Simulation summary

[r²SCAN] CePdP (No. 194): phosphorus 3p occupation number per atom = 3.8, centre of gravity of the occupied P 3p states with respect to the Fermi energy = -3.53 eV
[r²SCAN] Sc₂PdIn₈ (No. 123): indium 5p occupation number per atom = 2.1, centre of gravity of the occupied In 5p states with respect to the Fermi energy = -3.59 eV
[r²SCAN+rVV10] Tl2H2S (C2/m): thallium 6s occupation number per atom = 1.8, barycentre of the filled part of the Tl 6s band referenced to the valence band edge Ev = -4.38 eV, thallium 6p occupation number per atom = 1.0, hydrogen 1s occupation number per atom = 1.0, barycentre of the filled part of the H 1s band referenced to the valence band edge Ev = -6.22 eV, sulfur 3p occupation number per atom = 4.6
[r²SCAN] Ti3VPd (Ima2): titanium 3d occupation number per atom = 2.9, centre of gravity of the occupied Ti 3d states with respect to the Fermi energy = -1.19 eV, vanadium 3d occupation number per atom = 4.0, centre of gravity of the occupied V 3d states with respect to the Fermi energy = -1.28 eV, palladium 4d occupation number per atom = 9.1, centre of gravity of the occupied Pd 4d states with respect to the Fermi energy = -4.28 eV
[r²SCAN] Pd₅Ga₃ (No. 65): palladium 4d occupation number per atom = 9.3, centre of gravity of the occupied Pd 4d states with respect to the Fermi energy = -3.49 eV, gallium 4s occupation number per atom = 1.1, centre of gravity of the occupied Ga 4s states with respect to the Fermi energy = -7.17 eV, gallium 4p occupation number per atom = 2.0, centre of gravity of the occupied Ga 4p states with respect to the Fermi energy = -4.27 eV
[r²SCAN+rVV10] ordered Mg₀.₅Hg₀.₅Te (No. 15): mercury 5d occupation number per atom = 9.9, barycentre of the filled part of the Hg 5d band referenced to the valence band edge Ev = -6.63 eV, tellurium 5s occupation number per atom = 1.9, barycentre of the filled part of the Te 5s band referenced to the valence band edge Ev = -10.64 eV, tellurium 5p occupation number per atom = 5.0, barycentre of the filled part of the Te 5p band referenced to the valence band edge Ev = -1.88 eV
[r²SCAN] Ra₄LuIr₃O₁₂ (No. 166): oxygen 2p occupation number per atom = 5.0, centre of gravity of the occupied O 2p states with respect to the Fermi energy = -3.81 eV
[r²SCAN] NbW₅Mo₄ (No. 123): niobium 4d occupation number per atom = 4.2, centre of gravity of the occupied Nb 4d states with respect to the Fermi energy = -2.56 eV, tungsten 5d occupation number per atom = 4.8, centre of gravity of the occupied W 5d states with respect to the Fermi energy = -2.94 eV, molybdenum 4d occupation number per atom = 5.2, centre of gravity of the occupied Mo 4d states with respect to the Fermi energy = -3.05 eV
[r²SCAN] Ca₂Rh₃PtGe₄ (No. 115): germanium 4p occupation number per atom = 2.9, centre of gravity of the occupied Ge 4p states with respect to the Fermi energy = -3.73 eV
[r²SCAN] VRuRhGa (No. 99): vanadium 3d occupation number per atom = 3.7, centre of gravity of the occupied V 3d states with respect to the Fermi energy = -2.65 eV, ruthenium 4d occupation number per atom = 7.4, centre of gravity of the occupied Ru 4d states with respect to the Fermi energy = -3.15 eV, rhodium 4d occupation number per atom = 8.3, centre of gravity of the occupied Rh 4d states with respect to the Fermi energy = -3.43 eV
[r²SCAN] Ca3Mg3Zn8 (Immm): zinc 3d occupation number per atom = 10, centre of gravity of the occupied Zn 3d states with respect to the Fermi energy = -7.43 eV
[r²SCAN] Zr₆RuSn₂ (No. 189): tin 5p occupation number per atom = 3.0, centre of gravity of the occupied Sn 5p states with respect to the Fermi energy = -2.71 eV
[r²SCAN] SrPtGe₃ (No. 107): platinum 5d occupation number per atom = 9.0, centre of gravity of the occupied Pt 5d states with respect to the Fermi energy = -4.09 eV, germanium 4s occupation number per atom = 1.5, centre of gravity of the occupied Ge 4s states with respect to the Fermi energy = -8.52 eV, germanium 4p occupation number per atom = 2.9, centre of gravity of the occupied Ge 4p states with respect to the Fermi energy = -3.54 eV
[r²SCAN] VMnFeCo (No. 216): vanadium 3d occupation number per atom = 3.9, centre of gravity of the occupied V 3d states with respect to the Fermi energy = -2.29 eV, manganese 3d occupation number per atom = 5.8, centre of gravity of the occupied Mn 3d states with respect to the Fermi energy = -2.52 eV, iron 3d occupation number per atom = 6.7, centre of gravity of the occupied Fe 3d states with respect to the Fermi energy = -3.24 eV
[r²SCAN] ordered ZrAgGe₀.₅Si₀.₅As (No. 115): zirconium 4d occupation number per atom = 3.1, centre of gravity of the occupied Zr 4d states with respect to the Fermi energy = -2.91 eV, silver 4d occupation number per atom = 9.8, centre of gravity of the occupied Ag 4d states with respect to the Fermi energy = -5.52 eV, germanium 4s occupation number per atom = 1.4, centre of gravity of the occupied Ge 4s states with respect to the Fermi energy = -8.93 eV
[r²SCAN] Sc₄AuC₂S (No. 187): scandium 3d occupation number per atom = 1.7, centre of gravity of the occupied Sc 3d states with respect to the Fermi energy = -2.86 eV, gold 5d occupation number per atom = 9.7, centre of gravity of the occupied Au 5d states with respect to the Fermi energy = -4.98 eV, carbon 2p occupation number per atom = 3.5, centre of gravity of the occupied C 2p states with respect to the Fermi energy = -2.14 eV